First-principles data

Ga1 Ge1 Pt2 Y1 in #129 by DFT (r2SCAN) => absorptive part of the interband relative permittivity at 3 eV 9.9, absorptive part of the interband relative permittivity at 5 eV 7.7